## SrTeO₃ (P2₁/c), at 300 K
r²SCAN results
phonon frequency at 50% of cumulative κ_lat (grain size 100 nm): 48 1/cm
phonon frequency at 90% of cumulative κ_lat (grain size 100 nm): 140 1/cm

## K₂NaH₂F (Cm)
PBEsol results
mean atomic volume: 18 A^3/atom

## HgInGa4Se8 (P-42m), +1% biaxial strain in the (001) plane
r²SCAN results
DOS within ~0.4 eV of EF: 0.256 states/eV per atom
strain energy per atom: 0.802 meV per atom
average in-plane stress (tensile positive): 0.494 GPa

## L12 TiCo₃, +2.4% uniaxial strain along [111], other dimensions held
PBEsol results
average nearest-neighbor distance: 2.513 Å
shortest Ti–neighbor distance in the first coordination shell: 2.513 Å
distance from titanium to the furthest atom in its first coordination sphere: 2.553 Å

## IrCu₂Ga₈ (C2/m)
r²SCAN results
E_f: -0.1 eV/atom

## YbPdIn₂ (Cmcm)
r²SCAN results
In quadrupolar coupling constant CQ (absolute value): 139 MHz
highest In NQR frequency: 22.8 MHz

## SnGe₇Te₈(011̄5) slab (R3m), terminated by 4 Te over 3 Ge, from the bulk band edges
r2SCAN+rVV10 results
surface electron affinity (EA): 4.0 eV

## TlOs₂O₂Cl₆ (C2/m)
r2SCAN+rVV10 results
DOS at EF with SOC: 0.36 per eV per atom